lead bismuth telluride (Pb₃Bi₂Te₆) (R3̄m)
functional: GFN1-xTB (tight binding)
bulk modulus: 77 GPa

indium sesquioxide (C2/m)
functional: DFT (r2SCAN)
static dielectric constant: 21.3

C10H9BrO3 (P21)
functional: hybrid DFT (HSE06)
calculated least direct gap: 4.54 eV
calculated band gap with spin-orbit coupling: 4.42 eV

WO₂(SeO₃) (Cc), hole carriers
functional: HSE06 + SOC
Seebeck coefficient at 900 K (doping 1e+18 per cm³): 749 μV/K
Seebeck coefficient at 900 K (doping 1e+19 per cm³): 551 μV/K
Seebeck coefficient at 900 K (doping 1e+20 per cm³): 353 μV/K
Seebeck coefficient at 900 K (doping 1e+21 per cm³): 160 μV/K

Tl3Ce3PaS8 (R-3m)
functional: r²SCAN+rVV10
largest spin moment within a sphere: 1.00 μB

magnesium tungsten nitride (Mg₃WN₃) (Cmcm)
functional: hybrid DFT (HSE06)
calculated band gap with spin-orbit coupling: 0.00 eV

Sr₂CuMnO₃S (P4/nmm)
functional: hybrid DFT (HSE06)
calculated least direct gap: 0.28 eV

KNbSi₃O₉ (P6̄c2)
functional: QSGW with the vertex
band gap by QSGW with the vertex: 7.44 eV
least direct gap by QSGW with the vertex: 7.44 eV

amorphous Zr0.9Hf0.1O2 on 3C-SiC
functional: DFT (r2SCAN)
remark: a learned potential made the glass; this method failed its lab check
insulator density: 5.627 g/cm³
insulator's optical permittivity: 4.476

Eu₂SF₂ (P3̄m1)
functional: DFT (r2SCAN)
site moments (Eu): 6.72 μB
site moments (S): -0.06 μB

rutile nickel difluoride, evaluated at temperature T = 300 K
functional: r²SCAN+U
lattice thermal conductivity: 18 W/(m K)
isotopically pure lattice thermal conductivity: 19 W/(m K)
lattice thermal conductivity in 100 nm grains: 13 W/(m K)
lattice thermal diffusivity: 5.9 mm²/s
isochoric heat capacity: 3.11 MJ/(m³ K)
heat capacity weighted anharmonic linewidth percent of frequency: 1.3

lutetium tantalum oxide (Lu₃TaO₇) (C222₁)
functional: DFT (r2SCAN)
bulk over shear modulus: 1.76
longitudinal sound speed: 5.40 km/s
transverse sound speed: 3.07 km/s
mean sound speed: 3.41 km/s
Debye temperature: 435 K
minimum lattice thermal conductivity: 1.2 W/(m K)

GaTeSe2 (P1)
functional: r²SCAN+rVV10
formation energy: -0.34 eV per atom

gadolinium vanadium oxide (GdVO₃) (Pc)
functional: r²SCAN+U
bulk over shear modulus: 2.12
longitudinal sound speed: 5.51 km/s
transverse sound speed: 2.96 km/s
mean sound speed: 3.31 km/s
Debye temperature: 430 K
minimum lattice thermal conductivity: 1.2 W/(m K)

potassium silver zinc fluoride (K₃AgZn₂F₉) (P3̄m1)
functional: DFT (r2SCAN)
electrons per atom (filled shells, F 2p): 5.8
band centre from the Fermi level (filled shells, F 2p): -3.70 eV

intermetallic Ti₃Mo₂Pt (P4/mmm)
functional: DFT (r2SCAN)
resistivity times mean free path along worst axis: 13.3 ×10⁻¹⁶ Ω m²

glassy HfO₂–ZrO₂–Al₂O₃–La₂O₃ (60 mol% HfO₂, 28.9 mol% ZrO₂, 8.3 mol% Al₂O₃, 2.8 mol% La₂O₃)
functional: r²SCAN+rVV10
remark: a learned potential made the glass
mean Born charge (Al): 2.96 e
mean Born charge (Hf): 4.95 e
mean Born charge (La): 4.30 e
mean Born charge (O): -2.45 e
mean Born charge (Zr): 5.02 e

HfNbAl4 (F-43m)
functional: DFT (r2SCAN)
states at the Fermi level per eV per atom of its element (Hf 5d): 0.68
states at the Fermi level per eV per atom of its element (Nb 4d): 0.63
states at the Fermi level per eV per atom of its element (Al 3p): 0.10

CsUO3 (Pm-3m)
functional: r²SCAN+U
mean electron effective mass: 1.90 electron masses

mullite-type Al₅O₆(BO₃)
functional: DFT (r2SCAN)
field gradient Vzz (B): 2.54 ×10²¹ V/m²
field gradient's asymmetry (B): 0.10
quadrupole coupling size (B): 2.50 MHz
highest NQR line (B): 1.25 MHz

ordered MgTe₀.₇₅S₀.₂₅ (Amm2)
functional: DFT (r2SCAN)
volume: 31.8 Å³ per atom

NbIBr3 (Immm)
functional: r²SCAN+rVV10
distance to the next valence band: 0.00 eV

diindium tritelluride (Imm2)
functional: HSE06 + SOC
undoped conductivity over relaxation time (a, 600 K): 0.0012 ×10¹⁸ per Ω m s
undoped conductivity over relaxation time (a, 900 K): 0.039 ×10¹⁸ per Ω m s
undoped conductivity over relaxation time (b, 600 K): 0.00057 ×10¹⁸ per Ω m s
undoped conductivity over relaxation time (b, 900 K): 0.016 ×10¹⁸ per Ω m s
undoped conductivity over relaxation time (c, 600 K): 0.00080 ×10¹⁸ per Ω m s
undoped conductivity over relaxation time (c, 900 K): 0.025 ×10¹⁸ per Ω m s

rutile-type zirconium oxide
functional: hybrid DFT (HSE06)
calculated band gap: 5.21 eV
experiment: ZrO2 (phase not stated): band gap = 5.8 eV